Computed values

monoclinic InGa2BAsP3 (space group Cm) was studied in PBEsol, where its volume of the unit cell (Z = 2) equals 312.4 Å³.
Within PBEsol, GaB3As3Sb (space group Cm) is found to have a volume of the conventional unit cell (16 atoms) of 266.1 Å³.